Computed values

With r2SCAN+U, we obtain for NiZnHgF6 (space group P-31c, trigonal) a Vzz(Zn) of 1.42 ×10²¹ V/m², a quadrupole asymmetry parameter for zinc of 0.00, an unsigned quadrupole coupling constant (QCC) of Zn of 4.18 MHz, a Zn NQR frequency ν_NQR (highest line) of 1.25 MHz and a quadrupole asymmetry parameter for nickel of 0.00. Calculations on SnPtSb (space group Pmn2_1, orthorhombic) with r2SCAN+rVV10 yield a ΔEf of -0.49 eV/atom. Calculations on BiF5 (space group C2/c) with HSE06 hybrid DFT yield a calculated electronic band gap of 4.20 eV. With r2SCAN meta-GGA, we obtain for Zn2Cu2Ca3As4 (space group P-3m1, trigonal) (at 300 K) a phonon frequency below which 50% of the heat is carried of 55 1/cm and a phonon frequency below which 90% of the heat is carried of 119 1/cm. Calculations on MoMnS4 (space group P-6m2, hexagonal) with r2SCAN+rVV10 yield an energy offset ΔE to the next same-spin valence band of 0.09 eV. Calculations on Tl2MnSnTe4 (space group I-42m) with HSE06 hybrid DFT yield a calculated min. direct gap of 0.94 eV. With r2SCAN+U+rVV10, we obtain for GaNi2NaO6 (space group Pmm2, orthorhombic) a compression modulus of 68 GPa. Calculations on GdBN2 (space group R-3c, rhombohedral) with Boltzmann equation in r2SCAN yield a fractional contribution of intermode tunnelling to κph at T = 300 K from the phonon Boltzmann equation in r2SCAN of 8.57 % and an average phonon broadening relative to mode frequency at 300 K from the BTE with the r2SCAN functional of 1.66 %.